Within r2SCAN meta-GGA, Al2Zn15La2 in #166 (remark: metallic, and in good metals electrons carry most of the heat) is found to have a bulk-to-shear modulus ratio of 1.39, a longitudinal sound velocity of 4.98 km/s, a v_t of 3.02 km/s, a Debye sound velocity v_D of 3.34 km/s, a Debye temperature of 391 K and a minimum phonon thermal conductivity of 0.95 W/m-K.
Within r2SCAN meta-GGA, TiIrO4 in Cmmm is found to have a density ρ of 7.94 g/cm3, an energy above the convex hull of competing phases of 72 meV/atom, a cohesive energy E_c of 5.93 eV atom⁻¹ and a Fermi-level density of states of 0.38 per eV per atom.
Within BEEF-vdW, Pb3AuRh4 in #123 is found to have a computed E_g of 0.00 eV.
Pd4Ho3Ge4 in #71 was studied in r2SCAN meta-GGA, where its ω_p equals 3.1 eV, its ⟨v_F²⟩^(1/2) equals 0.33 ×10⁶ m/s, its electronic density of states N(E_F) for both spin directions equals 0.60 per eV per atom, its electron–phonon mass-enhancement parameter λ equals 0.60, its transport electron-phonon coupling constant equals 0.60 and its phonon energy ħω where cumulative λ_tr(ω) reaches λ_tr/2 equals 12 meV.